Task: estimate the SevenNet-0 (machine-learned potential) result for CdSnO3 (space group Pnma).
Answer: unit-cell volume 253.6 Å³ and number of formula units Z 4

Task: estimate the r²SCAN+D3(BJ) result for rocksalt MgSe (space group No. 225).
Answer: unit-cell volume 159.8 Å³ and number of formula units Z 4

Task: estimate the HSE06 hybrid DFT result for ScInGeAl (space group No. 2).
Answer: unit-cell volume (Z = 1) 77.34 Å³

Task: estimate the r2SCAN meta-GGA result for Ba<sub>2</sub>PaO<sub>3</sub>N (space group No. 71).
Answer: unit-cell volume (14 atoms) 266.1 Å³

Q: What does r2SCAN meta-GGA give for Rb<sub>2</sub>Li<sub>2</sub>ZrTe<sub>4</sub> (space group No. 21)?
A: The unit-cell volume is 656.8 Å³ and the number of formula units Z is 2.

Task: estimate the rev-vdW-DF2 result for CsRbPdIBr5 (space group Imm2).
Answer: unit-cell volume 611.6 Å³, number of formula units Z 2 and volume per atom 33.98 Å³

Task: estimate the r2SCAN meta-GGA result for Mg<sub>4</sub>Ag<sub>5</sub> (space group No. 71).
Answer: unit-cell volume 326.3 Å³ and number of formula units Z 2

Q: What does r²SCAN+rVV10 give for Tl<sub>6</sub>BrCl<sub>5</sub> (space group No. 12)?
A: The unit-cell volume (24 atoms) is 786.2 Å³.

Task: estimate the DFT-LDA result for cubic GeTe (space group Fm-3m).
Answer: unit-cell volume (8 atoms) 201.9 Å³ and volume per atom 25.24 Å³

Q: What does r²SCAN+rVV10 give for AuIn<sub>2</sub>Bi (space group No. 164)?
A: The unit-cell volume is 417.4 Å³ and the number of formula units Z is 4.

Q: What does r2SCAN meta-GGA give for PdAu3Zn6 (space group P21/m)?
A: The unit-cell volume is 300.6 Å³ and the number of formula units Z is 2.

Q: What does PET-MAD-S 1.6 (machine-learned potential) give for TaGeSi (space group Fdd2)?
A: The unit-cell volume (24 atoms) is 361.7 Å³.